First-principles data

the study of adsorption in HSE06 (starting from r2SCAN's structures) gives the (110) surface of Hf4CoBi2 [I4/mcm] an Ead of O using HSE06 of -2.816 eV.